Ta (No. 229)
functional: PBEsol
cell volume V: 35.39 Å³
number of atoms in the cell: 2

Zn4SSe2Te (I-42m)
functional: Stillinger-Weber (force field)
unit cell volume (16 atoms): 376.4 Å³

SrTl (No. 221)
functional: r²SCAN
volume of the conventional unit cell (2 atoms): 67.48 Å³

Ga4Se (No. 87)
functional: r²SCAN+rVV10
volume of the unit cell (Z = 2): 190.3 Å³

CrSi2-type TaGe2
functional: r²SCAN
volume of the unit cell (9 atoms): 144.3 Å³

HfZrTaN3 (No. 156)
functional: PBE
unit cell volume: 138.4 Å³
number of atoms in the cell: 12

stannite Cu2HgGeS4 (No. 121)
functional: PBE0
unit-cell volume (Z = 2): 321.0 Å³

cubic CuRh2O4
functional: PBEsol
volume of the conventional unit cell: 616.8 Å³
number of atoms in the cell: 56
volume per atom: 11.01 Å³

LiCuAg2Cl4 (No. 25)
functional: r²SCAN
unit cell volume: 184.6 Å³
number of atoms in the cell: 8

ReBr2Cl2 (No. 43)
functional: r²SCAN+rVV10
unit cell volume (40 atoms): 1013 Å³

Ca4Cu3AuGa2 (No. 8)
functional: PBEsol
cell volume V (Z = 2): 412.0 Å³
volume per atom: 20.60 Å³

LiInO2 (No. 166)
functional: SevenNet-l3i5 (machine-learned potential)
unit cell volume (hexagonal axes): 167.8 Å³
number of atoms in the cell: 12